Calculated properties

aktashite (Cu₆Hg₃As₄S₁₂)
functional: r2SCAN
ΔEf: -0.3 eV per atom

triclinic Y₁₁RuF₃₆ (space group P1)
functional: r2SCAN
ΔEf: -4.2 eV per atom

tetragonal SrCa₄Mg (space group P4/mmm)
functional: r2SCAN
ΔEf: 0.0 eV per atom

tetragonal CaRuB (space group P4/nmm)
functional: r²SCAN+rVV10
ΔEf: -0.3 eV per atom

tetragonal WAs (space group P4/nmm)
functional: r²SCAN-L
ΔEf: 0.2 eV per atom

tetragonal In₄GeSb₂Se (space group I4̄2m)
functional: r²SCAN+rVV10+SOC
ΔEf: -0.2 eV per atom

cubic La₄AuAl₁₂ (space group Im3̄m)
functional: r2SCAN
ΔEf: -0.5 eV per atom

trigonal Nb₂W₃Ta₄ (space group P3̄m1)
functional: AM05
remark: doubtful: it includes the strain energy of another functional's geometry
ΔEf: 0.0 eV per atom

GaAl3 (space group C2/m)
functional: r2SCAN
ΔEf: 0.0 eV per atom

RuIr3 (space group Pmmm)
functional: PET-OMAD-S (machine-learned potential)
ΔEf: 0.0 eV per atom

Hf3Mn2Ag (space group P4/mmm)
functional: r2SCAN
ΔEf: 0.0 eV per atom

tetragonal NaK₂Cl₃ (space group I4/mmm)
functional: PET-MAD-S 1.6 (machine-learned potential)
ΔEf: -2.2 eV per atom